crystal & space group & case & functional & remark & result \\
\hline
Tb2OCl3 & C2/m & (20-1) surface & r2SCAN+rVV10 & 4f levels left out & surface ionisation energy 3.9 eV \\
Y2CoMnCSi2 & Cm & uniaxial [001] strain of -1% & PBEsol & - & mean atomic volume 15 Å3/atom \\
a-Al2HfO5 & - & interstitial fluorine (F_{i}), site-averaged, EF at the VBM, chemical potential referenced to molecular F2 & HSE06 & this method failed its lab check; a learned potential made the glass & defect formation energy (q = 0) -1.08 eV; defect formation energy (q = -1) 0.02 eV \\
Fe6CoGe & Fm-3m & - & r2SCAN, with independent particles & - & film k at 365 nm 2.95; 365 nm refractive index (RI) of the film 2.20 \\
Ti4Mo3Rh & Pmmm & - & r2SCAN & - & bulk modulus B 188 GPa \\
Ba6Bi2O11 (barium bismuth oxide) & P1 & (112) face & r2SCAN & - & surface energy per unit area 0.7 J m⁻² \\
SrAsSe2F & P4/nmm & - & r2SCAN+rVV10 & - & unsigned quadrupole coupling constant (QCC) of As 67.4 MHz; As NQR frequency ν_NQR (highest line) 33.7 MHz; F-site Vzz 1.54 ×10²¹ V/m²; F quadrupolar asymmetry parameter ηQ 0.00 \\
a-Hf-Nb-W-Zr-O (cation ratio Hf:Nb:W:Zr = 31:25:23:21) & - & - & r2SCAN+rVV10 & a learned potential made the glass; the cells have voids; this method failed its lab check; its conductivities tend to be low & Allen–Feldman thermal conductivity κAF at 300 K 0.646 W/m·K; thermal diffusivity coefficient at 300 K 0.297 mm²/s \\
SnTi2S2Se4 & C2 & - & HSE06+D3(BJ) & - & lowest Γ-point phonon frequency excluding acoustic modes (imaginary reported as negative) 45.72 cm⁻¹ \\
film of FeCo (110) on ScNi2 (110) & - & - & r2SCAN+rVV10 & - & interfacial work of separation 4.22 J m⁻²; minimum interfacial distance 2.18 angstrom; V_CPD 0.852 eV \\
Tl3LaY2Te6 (thallium lanthanum yttrium telluride) & C2/m & - & r2SCAN+rVV10 & - & out-of-plane hole effective mass (⊥ ab) 0.19 mₑ; hole eff. mass (b direction) 0.29 mₑ; effective hole mass parallel to a 0.29 mₑ \\
SnSbSe2 & P2_1/m & - & r2SCAN+rVV10 & - & minimum Sb–Se interatomic distance 2.58 angstrom; minimum Sn–Se interatomic distance 2.73 angstrom \\
Rb2CoAgH6 & P-3m1 & - & r2SCAN & - & number of electrons in occupied 4p states per Rb atom 6.0; VBM-referenced center of mass of the occupied Rb 4p partial DOS -10.96 eV; number of electrons in occupied 3d states per Co atom 8.0; VBM-referenced center of mass of the occupied Co 3d partial DOS -0.74 eV; number of electrons in occupied 4d states per Ag atom 9.8; VBM-referenced center of mass of the occupied Ag 4d partial DOS -3.30 eV \\
delta-aluminum oxyhydroxide & Pmn2_1 & - & r2SCAN & - & ⟨q_Bader⟩(Al) 2.59 e; ⟨q_Bader⟩(O) -1.61 e; ⟨q_Bader⟩(H) 0.63 e \\
zirconium tungstate (ZrW2O8) & C2/m & - & r2SCAN+rVV10 & - & C44 28.3 GPa; C55 56.3 GPa; C66 39.0 GPa; C15 32.2 GPa; C25 -27.0 GPa; C35 20.9 GPa \\
Fe-Co-Ga compound FeCoGa2 & P4/mmm & - & r2SCAN+DMFT at 600 K with a fixed double counting & - & smaller of the magnetic-ion shares of the valence and conduction band edge states in DMFT, taken as 0 when no gap exists or a wide band sets it 0.00 % \\
rhodium(III) oxide (100)/rhombohedral gallium oxide (01-12) interface & - & - & r2SCAN+rVV10 with HSE06 band edges & - & valence-band edge of the film above that of the substrate 1.64 eV; conduction-band edge of the film above that of the substrate -0.433 eV \\
zirconium silicate (ZrSiO4) & I4_1/amd & - & r2SCAN & - & lattice thermal conductivity along the most conductive direction at 300 K (BTE, r2SCAN) 24.12 W/m·K \\
ThTlInF6 (thorium thallium indium fluoride) & P-6 & (0001)-plane biaxial strain: +1.5% & PET-OMat-S (machine-learned potential) & - & mean atomic volume 18 Å3/atom \\
TlV5S8 (thallium vanadium sulfide) & Cm & - & r2SCAN & - & E_VBM − E_VBM(opposite spin) 0.11 eV; energy separation between the spin-up and spin-down conduction band minima 0.14 eV \\
CuGa0.75B0.25S2 & I-42d & random alloy & HSE06 & - & calculated electronic band gap Eg with SOC included 2.51 eV \\
SnGe2 (tin germanide) & Imma & (100) face, H-passivated thin film, t = 8.4 Å & optB88-vdW & - & calculated bandgap 0.7 eV \\
Cu2TcCl6 (copper technetium chloride) & R-3 & - & r2SCAN+rVV10 & - & average electron effective mass 3.40 mₑ \\
β-lithium iron phosphate & - & - & r2SCAN+U & - & Li RMS displacement per axis at 298 K 0.124 angstrom; Fe RMS displacement per axis at 298 K 0.076 angstrom; P RMS displacement per axis at 298 K 0.065 angstrom; O RMS displacement per axis at 298 K 0.084 angstrom \\
2H-molybdenum diselenide & P6_3/mmc & - & r2SCAN-L & - & mean atomic volume 22 Å3/atom \\
Mg4ZrTa3N8 (magnesium zirconium tantalum nitride) & R-3m & - & r2SCAN & - & Zr-4d N(EF) per eV per Zr atom 0.38; Ta-5d N(EF) per eV per Ta atom 0.68; N-2p N(EF) per eV per N atom 0.12 \\
CaMg2Ge2 & I4/mmm & - & r2SCAN & metallic, and in good metals electrons carry most of the heat & bulk/shear modulus ratio 1.80; P-wave velocity VP 5.15 km s⁻¹; vt 2.91 km s⁻¹; mean sound speed 3.23 km s⁻¹; T_Debye 343 K; glass limit of κ_lat 0.77 W/m·K \\
La2ScSnO (lanthanum scandium tin oxide) & P4/mmm & - & r2SCAN & - & bulk modulus B 70 GPa \\
Nb-Ru-Al compound NbRuAl & P-6m2 & - & PBEsol & - & lowest Γ-point phonon frequency excluding acoustic modes (imaginary reported as negative) -106.3 cm⁻¹ \\
KAgSiAs2 & Cmme & - & r2SCAN+rVV10 & - & Bader volume averaged over K sites 24.2 Å³; Bader volume averaged over Ag sites 26.9 Å³; Bader volume averaged over Si sites 13.4 Å³; Bader volume averaged over As sites 34.7 Å³ \\
Ti-Ta-Hf compound TiTa4Hf5 & P4/mmm & - & PET-OMat-S (machine-learned potential) & - & lowest Γ-point phonon frequency excluding acoustic modes (imaginary reported as negative) 35.59 cm⁻¹ \\
NaNbSiO5 & P2_1/c & gap: HSE06, wavelength: 193, period: 100, width: 30, height: 180 & r2SCAN with the gap of HSE06, with independent particles & - & 193 nm refractive index (RI) of the film 2.22; film k at 193 nm 1.18 \\